Calculated properties

CdFe$_2$I$_8$ [C2/m, no. 12] was studied in r2SCAN+U+rVV10, where its average Cd Bader charge equals 0.90 e, its average Fe Bader charge equals 1.14 e and its average I Bader charge equals -0.40 e.
bismuth antimonide (BiSb) [Pmma, no. 51] was studied in r2SCAN+rVV10, where its average Bi Bader charge equals 0.08 e and its average Sb Bader charge equals -0.08 e.
Within r²SCAN, Cu$_6$Ga$_6$Sn [Immm, no. 71] is found to have an average Cu Bader charge of -0.16 e, an average Ga Bader charge of 0.10 e and an average Sn Bader charge of 0.37 e.
Sc$_5$Ni$_4$Pt [P4/mmm, no. 123] was studied in r²SCAN, where its average Sc Bader charge equals 1.52 e, its average Ni Bader charge equals -1.48 e and its average Pt Bader charge equals -1.71 e.
Within r²SCAN, Sr$_2$CdO$_2$Br$_2$ [C2/m, no. 12] is found to have an average Sr Bader charge of 1.60 e, an average Cd Bader charge of 1.10 e, an average O Bader charge of -1.35 e and an average Br Bader charge of -0.80 e.
Within r²SCAN, TiNbPt$_2$ [P4/mmm, no. 123] is found to have an average Ti Bader charge of 1.41 e, an average Nb Bader charge of 1.12 e and an average Pt Bader charge of -1.26 e.
Sc$_5$Sn$_2$Sb$_2$ [Cmce, no. 64] was studied in r²SCAN, where its average Sc Bader charge equals 1.47 e, its average Sn Bader charge equals -1.85 e and its average Sb Bader charge equals -1.82 e.
Within r²SCAN, NiPt$_2$Au [P4mm, no. 99] is found to have an average Ni Bader charge of 0.45 e, an average Pt Bader charge of -0.15 e and an average Au Bader charge of -0.16 e.